First-principles data

Sr2AgO2Br (R-3m) | WC | unit cell volume (hexagonal axes) 411.1 Å³ | number of formula units Z 3 | volume per atom 22.84 Å³
MgNa$_{2}$SnSe$_{4}$ (I-4) | DFT (PBEsol) | conventional cell volume (Z = 2) 458.6 Å³
Al2InGa (P4/mmm) | DFT-LDA | volume of the conventional unit cell 73.81 Å³ | number of atoms in the cell 4
MnRhIrPt (Pmmm) | DFT (r2SCAN) | volume of the unit cell 56.68 Å³ | number of formula units Z 1
NaCuS (P63/mmc) | PET-OMat-S (machine-learned potential) | cell volume (6 atoms) 109.5 Å³
Ba$_{2}$Au$_{4}$InSi$_{3}$ (P-4m2) | DFT (r2SCAN) | unit cell volume 224.4 Å³ | number of atoms in the cell 10 | volume per atom 22.44 Å³
MgSnF$_{6}$ (Fm-3m) | MACE-MPA-0 (machine-learned potential) | unit cell volume (32 atoms) 515.6 Å³
CdSr$_{3}$F$_{8}$ (C2/m) | PBE+D3 | unit cell volume 383.8 Å³ | number of formula units Z 2 | volume per atom 15.99 Å³
CuZr4Se4 (P-43m) | DFT (PBE) | conventional cell volume (Z = 1) 182.9 Å³
NiCuZn2 (Pmmm) | DFT (PBEsol) | unit cell volume 47.53 Å³ | number of formula units Z 1
TaCl$_{5}$ (C2/m) | r²SCAN+rVV10 | unit-cell volume (72 atoms) 1878 Å³
InAlN2 (Cm) | DFT (PBE) | volume of the conventional unit cell (24 atoms) 315.9 Å³
Ba2IrZnS6 (Fm-3m) | DFT (PBEsol) | cell volume (40 atoms) 859.3 Å³
TiTaCo$_{4}$Ge$_{2}$ (P4/mmm) | DFT (r2SCAN) | unit cell volume 101.1 Å³ | number of formula units Z 1
TaW (Cmmm) | PET-OMAD-S (machine-learned potential) | cell volume (Z = 2) 66.13 Å³
KInSe$_{2}$ (C2/c) | MS2 | conventional cell volume (Z = 16) 2054 Å³